We ran DFT (r2SCAN) on bcc Mo and found that its conventional cell volume (2 atoms) is 31.25 Å³. When Nb1 Ni2 [#191] is calculated with HISS, the cell volume V (3 atoms) is 37.95 Å³ and the volume per atom is 12.65 Å³. We ran PET-OMat-S (machine-learned potential) on N2 Ta1 V1 [#25] and found that its cell volume V (4 atoms) is 39.40 Å³ and its volume per atom is 9.849 Å³. We ran DFT-PBE on HfZrTi2O8 [I-4] and found that its unit-cell volume is 262.5 Å³ and its number of atoms in the cell is 24. When Ag3 Pt1 [#139] is calculated with PET-OMAD-S (machine-learned potential), the unit cell volume (8 atoms) is 128.6 Å³. We ran r2SCAN+rVV10 on Pb4 Se1 Te3 [#160] and found that its volume of the conventional unit cell (hexagonal axes) is 801.4 Å³ and its number of formula units Z is 3. When Cd2 Pb3 S5 [#139] is calculated with DFT (r2SCAN), the volume of the unit cell is 486.0 Å³ and the number of formula units Z is 2. When Bi1 Na1 Rb2 [#63] is calculated with DFT (r2SCAN), the conventional cell volume is 698.3 Å³ and the number of atoms in the cell is 16. We ran DFT-PBEsol on Cd2SnS2Te [I4/mmm] and found that its unit cell volume (Z = 2) is 286.4 Å³. We ran DFT (r2SCAN) on Ni1 Si1 Zr1 [#62] and found that its unit cell volume (Z = 4) is 178.2 Å³. We ran DFT (LDA) on C3 Ta2 Zr1 [#71] and found that its volume of the unit cell (Z = 2) is 135.8 Å³ and its volume per atom is 11.32 Å³. When ordered Sn0.5Ge0.5O2 [#109] is calculated with PET-MAD-S 1.6 (machine-learned potential), the unit cell volume (24 atoms) is 257.4 Å³ and the volume per atom is 10.72 Å³. When L21 LuCu2In is calculated with DFT (r2SCAN), the unit cell volume is 273.6 Å³ and the number of formula units Z is 4. When Ir1 Nb2 Ni1 Si2 [#166] is calculated with vdW-DF-cx, the unit cell volume (hexagonal axes) is 295.9 Å³, the number of formula units Z is 3 and the volume per atom is 16.44 Å³. We ran DFT (LDA) on F1 I3 [#36] and found that its conventional cell volume is 508.2 Å³, its number of formula units Z is 4 and its volume per atom is 31.77 Å³. We ran PET-OMat-S (machine-learned potential) on Ge1 Sb8 Si5 [#6] and found that its unit-cell volume is 463.9 Å³, its number of formula units Z is 1 and its volume per atom is 33.13 Å³.